First-principles data

PBEsol run on orthorhombic Ti3Mo (Immm, no. 71) finished: unit cell volume = 128.5 Å³, number of formula units Z = 2
r2SCAN run on tetragonal Y5Co3 (I4/mcm, no. 140) finished: unit cell volume (Z = 4) = 737.6 Å³
r2SCAN run on orthorhombic LaCu5Si (Pnma, no. 62) finished: unit cell volume = 415.2 Å³, number of atoms in the cell = 28, volume per atom = 14.83 Å³
r2SCAN run on hexagonal YNi3Si2 (P6/mmm, no. 191) finished: unit cell volume (Z = 1) = 82.33 Å³
MACE-MPA-0 (machine-learned potential) run on hexagonal AuNiSn2 (P-6m2, no. 187) finished: unit cell volume (8 atoms) = 164.3 Å³, volume per atom = 20.53 Å³
optB88-vdW run on Hg3Zn3S2Se4 (P3m1) finished: unit cell volume (Z = 1) = 312.6 Å³, volume per atom = 26.05 Å³
Stillinger-Weber (force field) run on orthorhombic Cd2HgSeTe2 (Imm2, no. 44) finished: unit cell volume (12 atoms) = 382.0 Å³
HSE06 run on tetragonal BeCdSi2As4 (I-4, no. 82) finished: unit cell volume (16 atoms) = 341.5 Å³
GFN1-xTB (tight binding) run on orthorhombic Al4PAs3 (Amm2, no. 38) finished: unit cell volume = 344.6 Å³, number of formula units Z = 2
r2SCAN run on purple plague (AuAl2) finished: unit cell volume (12 atoms) = 216.5 Å³, volume per atom = 18.04 Å³
r2SCAN run on orthorhombic MgTa6O16 (Pmm2, no. 25) finished: unit cell volume = 265.7 Å³, number of atoms in the cell = 23, volume per atom = 11.55 Å³
SevenNet-0 (machine-learned potential) run on TaNbC (P3m1) finished: unit cell volume = 42.54 Å³, number of formula units Z = 1, volume per atom = 14.18 Å³
r2SCAN run on hexagonal Y3PdAgAuIn3 (P-6, no. 174) finished: unit cell volume (Z = 1) = 202.4 Å³, volume per atom = 22.49 Å³
PBEsol run on orthorhombic Pt3Au6ZnHg2 (Cmm2, no. 35) finished: unit cell volume = 401.1 Å³, number of atoms in the cell = 24
r2SCAN run on monoclinic CdMg2ZnS3Se (Cm, no. 8) finished: unit cell volume = 372.3 Å³, number of formula units Z = 2
r2SCAN run on hexagonal Pt2Te (P63/mmc, no. 194) finished: unit cell volume = 117.4 Å³, number of atoms in the cell = 6
r2SCAN run on SrAg2Se2 (P-3m1) finished: unit cell volume (5 atoms) = 124.2 Å³, volume per atom = 24.84 Å³
PBEsol run on MgZn4Se4Te (Imm2) finished: unit cell volume = 483.4 Å³, number of formula units Z = 2, volume per atom = 24.17 Å³
r2SCAN run on orthorhombic ZrWMo2Si4 (Pmm2, no. 25) finished: unit cell volume = 125.5 Å³, number of formula units Z = 1, volume per atom = 15.68 Å³
MACE-MPA-0 (machine-learned potential) run on Sr2CuInO3Te (P4/nmm) finished: unit cell volume = 300.0 Å³, number of atoms in the cell = 16
r2SCAN run on hexagonal Ti2VNi12Al (P-6m2, no. 187) finished: unit cell volume = 178.1 Å³, number of formula units Z = 1
PET-MAD-S 1.6 (machine-learned potential) run on orthorhombic Cu3In2Bi (Amm2, no. 38) finished: unit cell volume = 233.5 Å³, number of formula units Z = 2
r²SCAN+D3(BJ) run on monoclinic C3H3BrN2S3 (P21/m, no. 11) finished: unit cell volume = 390.8 Å³, number of atoms in the cell = 24
r2SCAN run on Hf6TaIn5 (Cmmm) finished: unit cell volume (Z = 2) = 508.1 Å³